DFT results

formula; space group; case; theory; result
Hf7O16Si; P1; carbon in an interstitial position; the study of a defect (r2SCAN, against HSE06's band edges); "defect's formation energy in mid-gap, under the growth that favours it 4.04 eV; interstitial's formation energy in mid-gap, from its element 4.04 eV"
zinc silicate phase IV; -; substitutional sodium on the zinc site; the study of a defect (r2SCAN, against HSE06's band edges, with one trapped carrier's self-interaction removed); defect's formation energy in mid-gap, under the growth that favours it 1.24 eV
CdGeI4; P-3m1; hydrogen in an interstitial position; the study of a defect (r2SCAN+rVV10, against HSE06's band edges); defect's formation energy in mid-gap, under the growth that favours it 1.72 eV